r2SCAN gives NpHfN2Te (P21/m) an electron effective mass along b of 5.8 m0, an electron effective mass along a direction 9° from [10−1] of 7.0 m0 and an electron effective mass along a direction 15° from [101] of 22 m0.
r2SCAN predicts that Bi(SO3)F (P21/m) has an electron effective mass perpendicular to the bc plane of 0.37 m0, an electron effective mass along b of 2.0 m0 and an electron effective mass m_e* along the c direction of 13 m0.
r2SCAN gives RbK(BF4)2 (R-3m) a m_e* (∥ ab) of 0.60 m0 and an electron effective mass m_e* along the c direction of 0.59 m0.
r2SCAN predicts that CsCaCuH4 (P21/m) has an electron effective mass at 25° from the normal to the bc plane of 0.70 m0, an electron effective mass along b of 0.79 m0 and an electron effective mass along a direction 5° from [10−1] of 1.7 m0.
r²SCAN+rVV10 gives C14H42CdN4O16 (C2) an electron effective mass along a direction 2° from [101] of 1.5 m0, an electron effective mass along b of 3.1 m0 and a conduction-band effective mass at 20° from the c axis of 3.9 m0.
r2SCAN predicts that K2AgMgF6 (P4/mmm) has a m_e* (∥ ab) of 0.35 m0.
r2SCAN gives RaIn2F8 (C2/m) an electron effective mass along a direction 9° from [10−1] of 0.41 m0, an electron effective mass along a direction 17° from [101] of 0.48 m0 and an electron effective mass along b of 0.49 m0.
r²SCAN+rVV10 predicts that C5H6Br2S5 (P-1) has an electron effective mass along b of 0.35 m0 and an electron effective mass at 15° from the normal to the bc plane of 43 m0.
r²SCAN+rVV10 gives MgSn2Br6 (C2/m) an electron effective mass along b of 0.35 m0, an electron effective mass along a direction 5° from the reciprocal axis c* of 0.67 m0 and an electron mass 5° off the a-axis of 1.6 m0.
r2SCAN predicts that SrZnOS (Cmcm) has an electron m* (∥ a) of 0.24 m0, an electron effective mass along b of 0.43 m0 and an electron effective mass m_e* along the c direction of 0.60 m0.
r2SCAN predicts that Cs2Mg(SeO3)2 (R-3m) has a m_e* (∥ ab) of 2.1 m0 and an electron effective mass m_e* along the c direction of 5.4 m0.
r²SCAN+U gives MnSnGeO6 (P42nm) a m_e* (∥ ab) of 0.55 m0.
r²SCAN+rVV10 gives MnPa2S6 (Pnnm) an electron effective mass along b of 7.8 m0, an electron m* (∥ a) of 8.8 m0 and an electron effective mass m_e* along the c direction of 22 m0.
r2SCAN gives RbAlF4 (I4/mcm) a m_e* (∥ ab) of 0.51 m0 and an electron effective mass m_e* along the c direction of 0.53 m0.
r2SCAN gives KBaPdF6 (Cm) an electron effective mass along b of 2.0 m0 and an electron m* (∥ a) of 12 m0.
r2SCAN gives Y3VO7 (C2221) an electron effective mass m_e* along the c direction of 1.1 m0, an electron effective mass along b of 2.9 m0 and an electron m* (∥ a) of 4.9 m0.